| formula | symmetry | case | functional | remark | result |
|---|---|---|---|---|---|
| SrAu<sub>2</sub>F<sub>12</sub> | P-4m2, No. 115 | holes | HSE06 + spin-orbit coupling | The holes are so heavy that they may hop rather than move in bands, which the calculation assumes | S (900 K, doping 1e+18 cm⁻³) 814 μV K⁻¹; S (900 K, doping 1e+19 cm⁻³) 616 μV K⁻¹; S (900 K, doping 1e+20 cm⁻³) 417 μV K⁻¹; S (900 K, doping 1e+21 cm⁻³) 219 μV K⁻¹ |
| Zr2NiAs2 | P63/mmc | electrons | r2SCAN + spin-orbit coupling | The undoped crystal's own electrons and holes change the coefficient by 10 μV/K or more up to 10²¹ per cm³ at 300 K, up to 10²¹ at 600 K and up to 10²¹ at 900 K, and the second set's often at heavier doping and lower temperature too. Those values hang on the overlap, and on giving electrons and holes the same relaxation time. r2SCAN can close a real gap. HSE06 gives these bands no gap | S (900 K, doping 1e+18 cm⁻³) -37 μV K⁻¹; S (900 K, doping 1e+19 cm⁻³) -38 μV K⁻¹; S (900 K, doping 1e+20 cm⁻³) -39 μV K⁻¹; S (900 K, doping 1e+21 cm⁻³) -49 μV K⁻¹ |
| MgHfWO<sub>6</sub> | P4<sub>2</sub>nm, No. 102 | holes | HSE06 + spin-orbit coupling | - | S (900 K, doping 1e+18 cm⁻³) 722 μV K⁻¹; S (900 K, doping 1e+19 cm⁻³) 523 μV K⁻¹; S (900 K, doping 1e+20 cm⁻³) 327 μV K⁻¹; S (900 K, doping 1e+21 cm⁻³) 145 μV K⁻¹ |
| PrAuGe | P6<sub>3</sub>mc, No. 186 | holes | HSE06 | - | S (900 K, doping 1e+18 cm⁻³) -12 μV K⁻¹; S (900 K, doping 1e+19 cm⁻³) -12 μV K⁻¹; S (900 K, doping 1e+20 cm⁻³) -10 μV K⁻¹; S (900 K, doping 1e+21 cm⁻³) 17 μV K⁻¹ |
| Y<sub>2</sub>HfO<sub>5</sub> | Cmcm, No. 63 | holes | HSE06 + spin-orbit coupling | - | S (900 K, doping 1e+18 cm⁻³) 790 μV K⁻¹; S (900 K, doping 1e+19 cm⁻³) 592 μV K⁻¹; S (900 K, doping 1e+20 cm⁻³) 394 μV K⁻¹; S (900 K, doping 1e+21 cm⁻³) 201 μV K⁻¹ |
| BaB2S4 | Cc | electrons | r2SCAN + spin-orbit coupling | - | S (900 K, doping 1e+18 cm⁻³) -688 μV K⁻¹; S (900 K, doping 1e+19 cm⁻³) -490 μV K⁻¹; S (900 K, doping 1e+20 cm⁻³) -292 μV K⁻¹; S (900 K, doping 1e+21 cm⁻³) -102 μV K⁻¹ |
| L-Mg<sub>2</sub>NF | - | electrons | HSE06 + spin-orbit coupling | - | S (900 K, doping 1e+18 cm⁻³) -487 μV K⁻¹; S (900 K, doping 1e+19 cm⁻³) -292 μV K⁻¹; S (900 K, doping 1e+20 cm⁻³) -120 μV K⁻¹ |
| SrO | Pm-3m | electrons | HSE06 + spin-orbit coupling | - | S (900 K, doping 1e+18 cm⁻³) -647 μV K⁻¹; S (900 K, doping 1e+19 cm⁻³) -449 μV K⁻¹; S (900 K, doping 1e+20 cm⁻³) -255 μV K⁻¹; S (900 K, doping 1e+21 cm⁻³) -94 μV K⁻¹ |
| Ag<sub>2</sub>ZnSiTe<sub>4</sub> | I-4, No. 82 | electrons | HSE06 + spin-orbit coupling | - | S (900 K, doping 1e+18 cm⁻³) -567 μV K⁻¹; S (900 K, doping 1e+19 cm⁻³) -374 μV K⁻¹; S (900 K, doping 1e+20 cm⁻³) -206 μV K⁻¹; S (900 K, doping 1e+21 cm⁻³) -87 μV K⁻¹ |
| MgZnSeS | P3m1, No. 156 | holes | r2SCAN + spin-orbit coupling | - | S (900 K, doping 1e+18 cm⁻³) 670 μV K⁻¹; S (900 K, doping 1e+19 cm⁻³) 472 μV K⁻¹; S (900 K, doping 1e+20 cm⁻³) 282 μV K⁻¹; S (900 K, doping 1e+21 cm⁻³) 128 μV K⁻¹ |
| anti-CdCl2-type Cs<sub>2</sub>O | R-3m, No. 166 | electrons | r2SCAN + spin-orbit coupling | - | S (900 K, doping 1e+18 cm⁻³) -514 μV K⁻¹; S (900 K, doping 1e+19 cm⁻³) -318 μV K⁻¹; S (900 K, doping 1e+20 cm⁻³) -141 μV K⁻¹ |
| SrRh<sub>2</sub>(P<sub>2</sub>O<sub>7</sub>)<sub>2</sub> | P-1, No. 2 | holes | HSE06 + spin-orbit coupling | - | S (900 K, doping 1e+18 cm⁻³) 775 μV K⁻¹; S (900 K, doping 1e+19 cm⁻³) 577 μV K⁻¹; S (900 K, doping 1e+20 cm⁻³) 378 μV K⁻¹; S (900 K, doping 1e+21 cm⁻³) 182 μV K⁻¹ |
| HoNbO<sub>4</sub> | C2/c, No. 15 | electrons | r2SCAN + spin-orbit coupling | - | S (900 K, doping 1e+18 cm⁻³) -812 μV K⁻¹; S (900 K, doping 1e+19 cm⁻³) -614 μV K⁻¹; S (900 K, doping 1e+20 cm⁻³) -416 μV K⁻¹; S (900 K, doping 1e+21 cm⁻³) -222 μV K⁻¹ |
| Y<sub>4</sub>Hf<sub>3</sub>O<sub>12</sub> | P-1, No. 2 | electrons | HSE06 + spin-orbit coupling | - | S (900 K, doping 1e+18 cm⁻³) -714 μV K⁻¹; S (900 K, doping 1e+19 cm⁻³) -516 μV K⁻¹; S (900 K, doping 1e+20 cm⁻³) -320 μV K⁻¹; S (900 K, doping 1e+21 cm⁻³) -137 μV K⁻¹ |
| β-BiB<sub>3</sub>O<sub>6</sub> | - | electrons | r2SCAN + spin-orbit coupling | The electrons are so heavy that they may hop rather than move in bands, which the calculation assumes | S (900 K, doping 1e+18 cm⁻³) -795 μV K⁻¹; S (900 K, doping 1e+19 cm⁻³) -597 μV K⁻¹; S (900 K, doping 1e+20 cm⁻³) -398 μV K⁻¹; S (900 K, doping 1e+21 cm⁻³) -194 μV K⁻¹ |
| ThGeSe | I4/mmm | electrons | r2SCAN + spin-orbit coupling | The undoped crystal's own electrons and holes change the coefficient by 10 μV/K or more up to 10²¹ per cm³ at 300 K, up to 10²¹ at 600 K and up to 10²¹ at 900 K, and the second set's often at heavier doping and lower temperature too. Those values, of which some even have their sign reversed, hang on the overlap, and on giving electrons and holes the same relaxation time. r2SCAN can close a real gap | S (900 K, doping 1e+21 cm⁻³) -28 μV K⁻¹ |